Simulation summary

[r2SCAN] Sc₃Ru₃SiP₂ in P6̄2m, no. 189: ε″ (interband, 0.5 eV) = 7.1, ε″ (interband, 0.75 eV) = 7.2, ε″ (interband, 1 eV) = 6.3, ε″ (interband, 1.25 eV) = 8.8, ε″ (interband, 1.5 eV) = 14, ε″ (interband, 2 eV) = 24
[HSE06] AgInAs₂O₇ in C2/c, no. 15: computed direct band gap = 2.97 eV, computed band gap with SOC = 2.78 eV
[r2SCAN+U] Na9FeMo6O24 in R-3: energy above hull (E_hull) = 19 meV/atom, density = 3.38 g cm⁻³
[r2SCAN+U] NiSc2B4O10 in P21/c: mean atomic volume = 8.3 Å³/atom